r2SCAN gives YScCo2Ge2 [P-3m1, #164] an absorption of a small sphere in water (400 to 700 nm) of 16 μm²/μm³ and an absorption of a small sphere in water (700 to 1350 nm) of 6.9 μm²/μm³.

r2SCAN gives Mg4Ir3Zn [I4/mmm, #139] an absorption of a small sphere in water (400 to 700 nm) of 20 μm²/μm³ and an absorption of a small sphere in water (700 to 1350 nm) of 3.9 μm²/μm³.

r2SCAN gives YInGe [Cmcm] an absorption of a small sphere in water (400 to 700 nm) of 12 μm²/μm³ and an absorption of a small sphere in water (700 to 1350 nm) of 3.8 μm²/μm³.

r2SCAN predicts that ZnAl6 [Cmcm, #63] has an absorption of a small sphere in water (400 to 700 nm) of 2.5 μm²/μm³ and an absorption of a small sphere in water (700 to 1350 nm) of 0.73 μm²/μm³.